Simulation summary

[PET-MAD-S 1.6 (machine-learned potential)] Zn₄SSeTe₂ (P4̄2m, #111): lowest optical phonon at the zone centre (negative if imaginary) = 63.34 cm⁻¹, mean lattice thermal conductivity at 300 K = 12.90 W/(m K), lattice thermal conductivity across the c axis at 300 K = 13.09 W/(m K), lattice thermal conductivity along the c axis at 300 K = 12.54 W/(m K), mean lattice thermal conductivity at 300 K with a single isotope of each element = 13.49 W/(m K)